Li3InRh2O6 (lithium indium rhodium oxide) (space group #12)
functional: r2SCAN shifted to the HSE06 gap
refractive index at long wavelengths: 2.20
electronic permittivity: 4.84
refractive index at 589 nm: 2.27
birefringence at long wavelengths: 0.202
birefringence at 589 nm: 0.231
Abbe number: 21

Ba2Ga6O11 (barium gallium oxide) (space group #58), O self-interstitial (O_i)
functional: r2SCAN with HSE06 band edges
remark: further charges may be stable
zero phonon line (hole capture at charge -2): 2.40 eV

intermetallic TaNb6Ir (space group #65)
functional: r2SCAN
width of hyperbolic range: 0.00 eV
mean interband ε2 from 800 to 2500 nm: 59

Ca3Sn2PbSe6 (calcium tin lead selenide) (space group #12)
functional: r2SCAN0
volume: 27.1 Å³ per atom

Ni4GeSb (space group #63)
functional: r2SCAN
colour CIELAB (L*): 79
colour CIELAB (a*): 4
colour CIELAB (b*): 8
colour CIELAB (C*): 9

Th5Cu6 (space group Cmmm), (081) surface
functional: r2SCAN
work function: 3.47 eV

intermetallic NbNiIr (space group #194)
functional: r2SCAN
permittivity at 633 nm (ε1): 13
permittivity at 633 nm (ε2): 20

intermetallic Ni4Cu3Sn (space group #51)
functional: r2SCAN
mean Bader basin volume (Ni): 11.6 Å³
mean Bader basin volume (Cu): 11.3 Å³
mean Bader basin volume (Sn): 15.1 Å³

NiRhZnIn (space group F-43m)
functional: r2SCAN
electrons per atom (filled shells, Ni 3d): 9.0
band centre from the Fermi level (filled shells, Ni 3d): -1.80 eV
electrons per atom (filled shells, Rh 4d): 8.6
band centre from the Fermi level (filled shells, Rh 4d): -2.61 eV
electrons per atom (filled shells, Zn 3d): 10
band centre from the Fermi level (filled shells, Zn 3d): -7.48 eV

α-P3N5 (space group #15), at 600 K
functional: r2SCAN
frequency below which heat is carried in 100 nm grains (50%): 222 cm-1
frequency below which heat is carried in 100 nm grains (90%): 671 cm-1

intermetallic CrMnNi2 (space group #119)
functional: r2SCAN
volume: 11.9 Å³ per atom

Ba2IrOs3O12 (space group C2)
functional: r2SCAN
formation energy: -1.59 eV per atom

LiCdInO3 (lithium cadmium indium oxide) (space group #11)
functional: r2SCAN
calculated least direct gap: 1.68 eV

Ga2Tl2Sb2O7 (space group #164)
functional: r2SCAN
formation energy: -1.52 eV per atom

ZnLaPO (space group #129), (101) surface plane, 3.6 Å film
functional: PBEsol
calculated band gap: 1.79 eV
experiment: bulk ZnLaPO (P4/nmm): band gap 1.5 eV (approximate)

La2NiPt3As4 (lanthanum nickel platinum arsenide) (space group #115)
functional: r2SCAN
permittivity at 633 nm (ε1): 3.4
permittivity at 633 nm (ε2): 15

Aurivillius-phase Ta2Bi2SrO9 (space group #36), La dopant on a Sr site (La_Sr)
functional: r2SCAN with HSE06 band edges
remark: further charges may be stable
transition level above valence band (+1/0): 3.75 eV
transition level below conduction band (+1/0): 0.00 eV

Na2UO9P2 (space group #33), O vacancy (V_O), site 4a at 0.22 0.53 0.25
functional: DD-RSH-CAM
remark: further charges may be stable
transition level above valence band (+2/+1): 1.08 eV
transition level below conduction band (+2/+1): 6.40 eV
transition level above valence band (+1/0): 3.57 eV
transition level below conduction band (+1/0): 3.91 eV

SiOF2 (space group #57)
functional: r2SCAN+rVV10
calculated band gap: 7.26 eV

C16H20CoN14 (space group #2)
functional: r2SCAN+rVV10 shifted to the HSE06 gap
refractive index at 589 nm (at 46° from b): 1.59
refractive index at 589 nm (at 44° from b): 1.68
refractive index at 589 nm (at 21° from c): 2.01

Ca2Ag8BiSb (space group P-4m2), +6.75% shear strain between [100] and [001]
functional: LDA
density of states within about 0.4 eV of the Fermi level: 0.340 states/eV per atom

PbBiCu4FeS6 (space group Pmc21)
functional: r2SCAN
electron mass (along a): 5.2 m_e
electron mass (along c): 5.5 m_e
electron mass (along b): 11 m_e

PaTiBr6 (protactinium titanium bromide) (space group #12)
functional: r2SCAN+U+rVV10
site moments (Pa): 1.04 μB
site moments (Ti): 1.56 μB

TlRuO3 (thallium ruthenium oxide) (space group #227)
functional: r2SCAN
formation energy: -1.04 eV per atom

MgBa2B6O12 (space group #148), at 600 K
functional: r2SCAN
cubic forces at classical thermal displacements percent of harmonic: 19

InAl7P6As2 (space group Cm)
functional: r2SCAN
calculated widest gap near the Fermi level: 1.739 eV
calculated gap between filled and empty levels: 1.739 eV

YGe3 (space group Cmcm), +2% uniaxial strain along [010], other dimensions held
functional: WC
density of states within about 0.2 eV of the Fermi level: 0.309 states/eV per atom

intermetallic NbVCrFe (space group #216)
functional: r2SCAN
volume: 13.9 Å³ per atom

intermetallic ZrAuIn (space group #216), -1.5% biaxial strain in the (111) plane
functional: PBEsol on HSE06 bands + spin-orbit coupling
electron mobility at 300 K (mean over directions): 524.9 cm²/(V s)
electron mobility at 300 K (in the strained plane, on average): 505.5 cm²/(V s)
electron mobility at 300 K (normal to the strained plane): 563.7 cm²/(V s)
hole mobility at 300 K (mean over directions): 166.7 cm²/(V s)
hole mobility at 300 K (in the strained plane, on average): 218.6 cm²/(V s)
hole mobility at 300 K (normal to the strained plane): 62.94 cm²/(V s)

Ba2YCu4O8 (barium yttrium copper oxide) (space group #65)
functional: r2SCAN
elastic constant (C11): 285 GPa
elastic constant (C12): 78.6 GPa
elastic constant (C13): 112 GPa
elastic constant (C22): 154 GPa
elastic constant (C23): 56.3 GPa
elastic constant (C33): 196 GPa

intermetallic ErIrSn (space group #189)
functional: r2SCAN
interband ε2 (0.5 eV): 60
interband ε2 (0.75 eV): 26
interband ε2 (1 eV): 16
interband ε2 (1.25 eV): 15
interband ε2 (1.5 eV): 15
interband ε2 (2 eV): 12

CdHgS2 (cadmium mercury sulfide) (space group #122)
functional: HSE06
volume: 25.7 Å³ per atom